{"formula": "Ru₂Ni", "sg": "#164", "xc": "optB88-vdW", "unit-cell volume (3 atoms) [Å³]": 39.05}
{"formula": "In₂ZnIr", "sg": "#194", "xc": "HSE06", "unit-cell volume (Z = 2) [Å³]": 147.1}
{"formula": "Ga₂Os", "sg": "#70", "xc": "PET-OMAD-S (machine-learned potential)", "unit-cell volume (Z = 8) [Å³]": 336.6, "volume per atom [Å³]": 14.03}
{"formula": "Cs4HgCdSn2", "sg": "P42/m", "xc": "r²SCAN+rVV10", "unit-cell volume [Å³]": 740.0, "number of atoms in the cell": 16}